- Y2C2Te in C2/c: r2SCAN elastic constant (C46) -21.5 GPa
- Zr5GeBi2 in Pbam: r2SCAN interband ε2 (0.5 eV) 47, interband ε2 (0.75 eV) 40, interband ε2 (1 eV) 35, interband ε2 (1.25 eV) 29, interband ε2 (1.5 eV) 23, interband ε2 (2 eV) 19
- TiNbO3N in Amm2: r²SCAN+U density 5.00 g/cm³, energy above competing phases 92 meV/atom
- Tb2GeB2O8 in Pbcn: r2SCAN rms displacement along one axis at 298 K (Tb) 0.066 Å, rms displacement along one axis at 298 K (Ge) 0.062 Å, rms displacement along one axis at 298 K (B) 0.064 Å, rms displacement along one axis at 298 K (O) 0.075 Å
- Mg2Fe3Sb in R-3m: r2SCAN field gradient Vzz (Mg) -0.91 ×10²¹ V/m², field gradient's asymmetry (Mg) 0.00, quadrupole coupling size (Mg) 4.38 MHz, highest NQR line (Mg) 1.31 MHz, field gradient Vzz (Fe) -7.13 ×10²¹ V/m², field gradient's asymmetry (Fe) 0.28
- C11H11BrO2 in P-1: r²SCAN+rVV10 shifted to the HSE06 gap refractive index at long wavelengths 1.84, electronic permittivity 3.37, refractive index at 589 nm 1.92, birefringence at long wavelengths 0.463, birefringence at 589 nm 0.582, Abbe number 12
- Hf3Ni4As4 in Pm, temperature: 300: Boltzmann equation in r²SCAN mean width of the phonons, as a share of their frequency, at 300 K by the Boltzmann equation in r2SCAN 1.24 %, share of the lattice thermal conductivity that is tunnelling between modes at 300 K by the Boltzmann equation in r2SCAN 2.38 %
- half-Heusler LiAlGe, conduction electrons: HSE06 + spin-orbit coupling Seebeck coefficient at 900 K (doping 1e+18 per cm³) -11 μV/K, Seebeck coefficient at 900 K (doping 1e+19 per cm³) -180 μV/K, Seebeck coefficient at 900 K (doping 1e+20 per cm³) -186 μV/K, Seebeck coefficient at 900 K (doping 1e+21 per cm³) -67 μV/K